DFT results

Crystal & Symmetry & Method & Result \\
\hline
GeAs & No. 8 & r2SCAN+D4 & unit-cell volume (Z = 10) 486.2 Å³ \\
LiZrNbCu & Pmm2 & DFT-LDA & conventional cell volume 123.4 Å³; number of atoms in the cell 8; volume per atom 15.43 Å³ \\
CdTlN3O6 & R3 & SevenNet-0 (machine-learned potential) & unit cell volume (hexagonal axes) 500.5 Å³; number of formula units Z 3 \\
SiC & No. 15 & GGA-PBE & unit cell volume (Z = 8) 175.5 Å³ \\